We ran r²SCAN on Sc2Mg3 (R-3m, #166) and found that its unit cell volume (hexagonal axes, 15 atoms) is 357.0 Å³ and its volume per atom is 23.80 Å³. When Ga-jadeite (NaGaSi2O6) is calculated with HSE, the unit cell volume (40 atoms) is 421.2 Å³. When PbBi (P-6m2) is calculated with r²SCAN, the unit cell volume is 62.62 Å³ and the number of atoms in the cell is 2. When Ra2Cu2US5 (C2/m, #12) is calculated with r²SCAN, the unit cell volume (Z = 2) is 490.6 Å³. We ran GGA-PBEsol on CaMgSi (Pnma) and found that its unit cell volume (12 atoms) is 267.9 Å³. When CdMgZn2Se2Te2 (Cmm2, #35) is calculated with PET-OMAD-S+D3(BJ) (machine-learned potential), the unit cell volume is 426.6 Å³ and the number of formula units Z is 2. When SiGeO4 (P1) is calculated with GGA-PBEsol, the unit cell volume is 215.7 Å³ and the number of formula units Z is 2. We ran GGA-PBEsol on Sc3AlO6 (R-3) and found that its unit cell volume (hexagonal axes) is 653.4 Å³ and its number of atoms in the cell is 60. When GdYCu2O4 (P-3m1, #164) is calculated with r²SCAN, the unit cell volume (Z = 1) is 125.3 Å³ and the volume per atom is 15.66 Å³. We ran CHGNet 0.3.0 (machine-learned potential) on rocksalt CdTe and found that its unit cell volume is 231.4 Å³, its number of atoms in the cell is 8 and its volume per atom is 28.92 Å³. When InVO4 (Cmcm, #63) is calculated with BLYP, the unit cell volume is 351.6 Å³ and the number of formula units Z is 4. We ran r²SCAN on PdSnF6 (Fm-3m, #225) and found that its unit cell volume (Z = 4) is 561.9 Å³. When V2RhNi8 (C2/m, #12) is calculated with GGA-PBEsol, the unit cell volume is 241.6 Å³, the number of formula units Z is 2 and the volume per atom is 10.98 Å³. We ran r2SCANh on TlLu7Ta8O32 (C2, #5) and found that its unit cell volume is 1176 Å³, its number of formula units Z is 2 and its volume per atom is 12.25 Å³. When RbGaH2 (I41/amd) is calculated with r²SCAN, the unit cell volume is 621.1 Å³ and the number of atoms in the cell is 32. We ran r²SCAN on Ga6PbSi4 (R-3c, #167) and found that its unit cell volume (hexagonal axes) is 1253 Å³ and its number of atoms in the cell is 66. When HfSc2Ru4In (C2/m, #12) is calculated with PET-OMat-S (machine-learned potential), the unit cell volume is 267.1 Å³ and the number of formula units Z is 2. We ran GGA-PBEsol on MnCo3 (Pm-3m, #221) (remark: doubtful) and found that its unit cell volume (4 atoms) is 40.17 Å³. When AgZn2GaTe4 (I-42m, #121) is calculated with r2SCAN+rVV10, the unit cell volume is 465.4 Å³ and the number of atoms in the cell is 16. When AgCuAl (I4mm, #107) is calculated with PET-OMat-S (machine-learned potential), the unit cell volume is 88.19 Å³ and the number of atoms in the cell is 6. We ran PET-OMAD-S (machine-learned potential) on V12CdHgGe2 (Fm-3, #202) and found that its unit cell volume (64 atoms) is 880.9 Å³ and its volume per atom is 13.76 Å³. When Ca2PdSi (Amm2, #38) is calculated with r²SCAN, the unit cell volume is 198.2 Å³ and the number of atoms in the cell is 8. We ran HSE on CoCuPd8 (Cmmm) and found that its unit cell volume (20 atoms) is 289.9 Å³. When ZrPSe (Immm, #71) is calculated with PET-OMat-S (machine-learned potential), the unit cell volume is 233.4 Å³ and the number of formula units Z is 4. When ScCoPtGa (F-43m, #216) is calculated with r²SCAN, the unit cell volume is 238.9 Å³ and the number of atoms in the cell is 16. We ran HSE on PbBi2MgTi2O9 (P3c1) and found that its unit cell volume (Z = 2) is 377.7 Å³. When AgMn2AlO4 (I-42m, #121) is calculated with GGA-PBEsol (remark: not the ground state), the unit cell volume (16 atoms) is 202.6 Å³ and the volume per atom is 12.66 Å³. We ran r²SCAN on TiNiAl4 (P2/c, #13) and found that its unit cell volume is 174.1 Å³, its number of formula units Z is 2 and its volume per atom is 14.51 Å³. When PtCo2 (Cmcm, #63) is calculated with HSE03, the unit cell volume is 161.9 Å³ and the number of formula units Z is 4. We ran rev-vdW-DF2 on PbGeCTe (R3m, #160) and found that its unit cell volume (hexagonal axes) is 260.0 Å³ and its number of formula units Z is 3. When Sr2SiSe4 (Pnma, #62) is calculated with HSEsol, the unit cell volume is 872.2 Å³ and the number of atoms in the cell is 28. We ran GGA-PBEsol on AgCu2Sn (P-6m2, #187) and found that its unit cell volume is 69.41 Å³ and its number of atoms in the cell is 4.